| Crystal | Symmetry | Method | Calculated Eg [eV] |
|---|---|---|---|
| Li3(NH)(NH2) | Pm | HSE06 | 3.31 |